At the DFT-r2SCAN level, cubic Zn2Ti3O8 shows a bulk modulus of 140 GPa.